We ran DFT-PBEsol on a neutral W antisite on the Si site (next to 2 Mo, 8 Si and 4 W) in ordered W₀.₅Mo₀.₅Si (space group #99) (32 atoms per supercell, pure elements as reference) and found that its E_f is 2.89 eV.
When a neutral B interstitial in ZrCu₃ intermetallic (space group #12) (36-atom simulation cell, Cu-rich chemical potentials) is calculated with DFT-r2SCAN, the E_f is 0.59 eV.
When a neutral Zn monovacancy in clinopyroxene zinc metasilicate (Wyckoff position 4e at (0, 0.77, 0.25), Zn-rich limit) is calculated with DFT-r2SCAN, the E_f is 6.68 eV.
When a neutral F interstitial in RbHgBiBr6 (space group P312) (27-atom cell, from the pure elements) is calculated with DFT-HSE06 (remark: doubtful: it includes the strain energy of another functional's geometry), the E_f is -1.11 eV.
We ran DFT-r2SCAN on a neutral Bi monovacancy in bismuth copper selenium oxide (space group #129) (Bi-rich chemical potentials) and found that its E_f is 0.85 eV.
We ran DFT (LDA) on a neutral As monovacancy (site 2 of 3) in GaAl₆P₄As₃ (space group #160) (42 atoms per supercell, pure elements as reference) (remark: doubtful: it includes the strain energy of another functional's geometry) and found that its E_f is 4.05 eV.
We ran PET-OMAD-S (machine-learned potential) on a neutral Cd monovacancy (site 1 of 4) in ordered Cd₀.₈Zn₀.₂Te (space group #8) (30 atoms per supercell, pure elements as reference) and found that its E_f is 2.22 eV.
When a neutral Ni monovacancy in nickel tungsten oxide (space group #13) (Ni-rich chemical potentials) is calculated with r2SCAN+U, the E_f is 5.55 eV.
When a neutral Au vacancy in Ba2AuZn3 (space group Fmmm) (36-atom cell, from the pure elements) is calculated with DFT-PBEsol, the E_f is 1.68 eV.
We ran vdW-DF2 on a neutral Cu monovacancy (site 2 of 2) in tricopper silicide (space group #59) (32-atom simulation cell, Si-rich chemical potentials) (remark: doubtful: it includes the strain energy of another functional's geometry) and found that its E_f is -0.22 eV.
We ran r2SCAN+SOC on neutral interstitial S in Nb₆InS₈ (niobium indium sulfide) (space group #143) (30 atoms per supercell, pure elements as reference) (remark: doubtful: it includes the strain energy of another functional's geometry) and found that its E_f is 0.51 eV.
When a neutral Lu monovacancy in LuFe₂ intermetallic (space group #194) (36-atom simulation cell, Fe-rich chemical potentials) is calculated with PET-OMat-S (machine-learned potential), the E_f is 2.04 eV.
When a neutral Cu monovacancy in CuIn₂AsS₂ (space group #119) (Cu-rich chemical potentials) is calculated with DFT-r2SCAN, the E_f is 0.78 eV.
We ran DFT (LDA) on a neutral Te interstitial in La2BiSbTe2 (space group P-4m2) (24-atom cell, from the pure elements) (remark: doubtful: it includes the strain energy of another functional's geometry) and found that its E_f is 2.47 eV.
We ran DFT-r2SCAN on a neutral Ga monovacancy in Ca₃Ga₂Si₃O₁₂ garnet (Ga-rich chemical potentials) and found that its E_f is 10.98 eV.
We ran DFT-HSE06 on a neutral Pt monovacancy (site 1 of 3) in Pt₅NiGe₄ (platinum nickel germanide) (space group #38) (30 atoms per supercell, pure elements as reference) (remark: doubtful: it includes the strain energy of another functional's geometry) and found that its E_f is 1.24 eV.
We ran DFT-HSE06 on neutral interstitial Ca in Ca₄MgS₅ (calcium magnesium sulfide) (space group #71) (30 atoms per supercell, pure elements as reference) (remark: doubtful: it includes the strain energy of another functional's geometry) and found that its E_f is 2.75 eV.
When a neutral S monovacancy in Pd₃Bi₂S₂ (palladium bismuth sulfide) (space group #12) (S-rich chemical potentials) is calculated with DFT-r2SCAN, the E_f is 1.58 eV.
We ran DFT-r2SCAN on a neutral C monovacancy in Hf₂ZrC₃ (hafnium zirconium carbide) (space group #164) (under C-rich growth conditions, lattice site 2d (1/3, 2/3, 0.83)) and found that its E_f is 1.22 eV.
When a neutral Sb monovacancy (site 1 of 2) in scandium monoantimonide (space group #194) (32-atom simulation cell, Sb-rich chemical potentials) is calculated with PET-OMAD-S (machine-learned potential), the E_f is 3.18 eV.
We ran WC on a neutral Se vacancy (site 2 of 2) in MgZn5Se2Te4 (space group P3m1) (36-atom cell, from the pure elements) (remark: doubtful: it includes the strain energy of another functional's geometry) and found that its E_f is 3.53 eV.
We ran MACE-MPA-0 (machine-learned potential) on a neutral Cd monovacancy (next to 1 S and 3 Se) in ordered CdS₀.₂Se₀.₈ (space group #82) (30 atoms per supercell, pure elements as reference) and found that its E_f is 2.15 eV.
When a neutral C antisite on the N site (site 4 of 5) in Hf₅TiCN₅ (space group #6) (24 atoms per supercell, pure elements as reference) is calculated with r2SCAN-L (remark: doubtful: it includes the strain energy of another functional's geometry), the E_f is 1.20 eV.
We ran PET-OMat-S (machine-learned potential) on a neutral Co antisite on the Y site in YCoBN (space group #129) (32 atoms per supercell, pure elements as reference) and found that its E_f is 5.38 eV.
We ran DFT-r2SCAN on a neutral Y monovacancy in LaYCu₂O₂Te₂ (space group #99) (Y-rich chemical potentials) and found that its E_f is 6.25 eV.
When a neutral I vacancy in paraelectric SbSI (space group Pnma) (24-atom cell, from the pure elements) is calculated with PET-MAD-S 1.6+D3(BJ) (machine-learned potential), the E_f is 1.94 eV.
When a neutral Te monovacancy in tellurium(IV) bromide (space group #2) (30-atom simulation cell, Br-rich chemical potentials) is calculated with HSE06+D3(BJ) (remark: doubtful: it includes the strain energy of another functional's geometry), the E_f is -0.20 eV.
When a neutral Mn monovacancy in MnAl₂Ge (manganese aluminum germanide) (space group #63) (Mn-rich chemical potentials) is calculated with DFT-r2SCAN, the E_f is 1.54 eV.
When a neutral Ta monovacancy in ferrous tantalate (space group #12) (36 atoms per supercell, pure elements as reference) is calculated with DFT-PBEsol (remark: doubtful), the E_f is 6.80 eV.
We ran PET-MAD-S 1.6 (machine-learned potential) on a neutral Te monovacancy in Sc₅SbTe₄ (space group #87) (30 atoms per supercell, pure elements as reference) and found that its E_f is 3.18 eV.
We ran DFT-r2SCAN on a neutral Hf monovacancy in HfCuGe (hafnium copper germanide) (space group #139) (Hf-rich chemical potentials) and found that its E_f is 3.68 eV.
We ran SCAN+rVV10 on a neutral Ba monovacancy (7-fold site) in Ba₂CdSb₂ (barium cadmium antimonide) (space group #36) (30 atoms per supercell, pure elements as reference) (remark: doubtful: it includes the strain energy of another functional's geometry) and found that its E_f is 4.44 eV.